[r2SCAN+rVV10] chalcopyrite LiInS2: formation energy from the elements = -1.12 eV/atom
[r2SCAN+rVV10] orthorhombic C6H7N3O3 (P212121, orthorhombic): formation energy from the elements = -0.12 eV/atom